MgSc₃B₄F in No. 156 by DFT (r2SCAN) -> area-averaged γ of the equilibrium crystal shape (ECS) 0.41 J m⁻², fraction of the Wulff shape covered by the predominant {hkl} family 84 %, flatness of the Wulff construction 10.52, elongation ratio of the Wulff shape 1, Wadell sphericity of the Wulff polyhedron 0.43
Cs₂AuTi₉N₁₂ (cesium gold titanium nitride) in No. 2 by DFT (r2SCAN) -> area-averaged γ of the equilibrium crystal shape (ECS) 0.53 J m⁻², fraction of the Wulff shape covered by the predominant {hkl} family 68 %, flatness of the Wulff construction 4.01, elongation ratio of the Wulff shape 1, Wadell sphericity of the Wulff polyhedron 0.65, formation energy of a 5 nm nanoparticle -1.390 eV per atom
Fe2Co2Ge in R-3m by DFT (r2SCAN) -> area-averaged γ of the equilibrium crystal shape (ECS) 2.19 J m⁻², flatness of the Wulff construction 1.03, elongation ratio of the Wulff shape 1, Wadell sphericity of the Wulff polyhedron 0.95, formation energy of a 5 nm nanoparticle 0.026 eV per atom
SrY in P-3m1 by DFT (r2SCAN) -> area-averaged γ of the equilibrium crystal shape (ECS) 0.53 J m⁻², fraction of the Wulff shape covered by the predominant {hkl} family 33 %, flatness of the Wulff construction 1, elongation ratio of the Wulff shape 1.03, Wadell sphericity of the Wulff polyhedron 0.94, formation energy of a 5 nm nanoparticle 0.307 eV per atom